Calculated properties

Q: What does DFT-r2SCAN give for half-Heusler TaRuSb?
A: The highest phonon frequency is 293 cm-1, the highest longitudinal phonon frequency at gamma is 293 cm-1, the mean phonon frequency is 170 cm-1, the Debye temperature of the mean phonon frequency is 326 K, the widest phonon gap is 13 cm-1 and the zero point energy is 31.6 meV/atom.

Task: estimate the DFT-r2SCAN result for rhombohedral Sr$_{2}$Pt$_{6}$BSb [No. 166].
Answer: plasma frequency 3.50 eV, rms Fermi velocity 5.89 ×10⁵ m/s, resistivity times mean free path 24.9 ×10⁻¹⁶ Ω m², lowest plasma frequency 3.27 eV, highest plasma frequency 3.91 eV and resistivity times mean free path along best axis 19.7 ×10⁻¹⁶ Ω m²